First-principles data

Cu3Se2F2 (space group P21/c) / r2SCAN meta-GGA / mean Bader basin volume (Cu): 13.0 Å³ / mean Bader basin volume (Se): 26.5 Å³ / mean Bader basin volume (F): 13.6 Å³